{"compound": "InHF2", "space_group": "C2/m", "method": "PET-MAD-S 1.6 (machine-learned potential)", "cell volume (Z = 2) [Å³]": 149.4}
{"compound": "WNi4", "space_group": "I4/m, No. 87", "method": "BLYP", "volume of the conventional unit cell [Å³]": 121.9, "number of formula units Z": 2}
{"compound": "CaPt(CN)2", "space_group": "Cmcm", "method": "r2SCAN", "unit cell volume (Z = 4) [Å³]": 410.2}
{"compound": "Er3Rh2Ge3", "space_group": "Cmcm", "method": "r2SCAN", "unit-cell volume [Å³]": 620.8, "number of atoms in the cell": 32}
{"compound": "InVO4", "space_group": "P-1, No. 2", "method": "r²SCAN+rVV10", "cell volume [Å³]": 131.4, "number of formula units Z": 2}
{"compound": "Na4CdAs2", "space_group": "R-3m", "method": "PBEsol", "conventional cell volume (hexagonal axes) [Å³]": 588.5, "number of formula units Z": 3}
{"compound": "LiAlTiSe4", "space_group": "I-4, No. 82", "method": "HSEsol", "unit cell volume [Å³]": 351.5, "number of atoms in the cell": 14, "volume per atom [Å³]": 25.11}
{"compound": "AgSb3", "space_group": "P4/mmm, No. 123", "method": "PBEsol", "volume of the unit cell (4 atoms) [Å³]": 96.45}
{"compound": "RaCu2S2", "space_group": "I4/mmm, No. 139", "method": "r2SCAN", "unit cell volume [Å³]": 199.6, "number of formula units Z": 2, "volume per atom [Å³]": 19.96}
{"compound": "ordered Ga0.5Al0.5SiSe", "space_group": "P-3m1, No. 164", "method": "r²SCAN+D4", "unit-cell volume [Å³]": 280.1, "number of atoms in the cell": 12}
{"compound": "Zn2PBr", "space_group": "R-3m, No. 166", "method": "PBE", "cell volume V (hexagonal axes) [Å³]": 236.6, "number of formula units Z": 3, "volume per atom [Å³]": 19.72}
{"compound": "HfZrV4Mo2C6", "space_group": "Pm", "method": "PBEsol", "cell volume (14 atoms) [Å³]": 154.4}